{"formula": "Ta4N", "sg": "#12", "xc": "r2SCAN meta-GGA", "unit-cell volume (10 atoms) [Å³]": 155.0}
{"formula": "Li2CaSiO4 (lithium calcium silicate)", "sg": "#121", "xc": "r2SCAN meta-GGA", "unit-cell volume (16 atoms) [Å³]": 163.7}